Computed values

Q: What does r2SCAN give for LiUN2 in I41/amd?
A: The unit cell volume is 213.9 Å³, the number of atoms in the cell is 16 and the volume per atom is 13.37 Å³.

Task: estimate the r2SCAN+rVV10 result for MgInO(PO₄) in Pnnm.
Answer: unit-cell volume 420.2 Å³, number of atoms in the cell 32 and volume per atom 13.13 Å³